Q: What does r2SCAN+rVV10 and r2SCAN give for C$_8$H$_4$O$_4$Sn (No. 5)?
A: The largest longitudinal e is 0.22 C/m², the largest longitudinal d is 12.1 pC/N, the largest longitudinal g is 239 mV m/N, the largest thickness coupling k2 is 2.8 %, the largest shear thickness coupling k2 is 3.9 % and the largest clamped film e31f is 0.19 C/m².

Task: estimate the r2SCAN meta-GGA result for ZrHfNbN3 (P3m1) (-2.25% biaxial strain in the (0001) plane, other dimensions held).
Answer: density of states within about 0.2 eV of the Fermi level 0.322 states/eV per atom, energy relative to the unstrained cell 24.75 meV/atom and mean in-plane stress, positive in tension -16.15 GPa